Simulation summary

Crystal	Symmetry	Method	Incompressibility [GPa]
NiIrIn₂	P4/mmm, #123	r2SCAN meta-GGA	163